DFT results

Calculations on K₂MgRuH₆ (P3̄m1) (calculated at 300 K) with r²SCAN yield a κ_lat (a axis) of 3.1 W/(m·K), a κph ∥ b of 3.1 W/(m·K) and a lattice thermal conductivity along the c axis of 14 W/(m·K).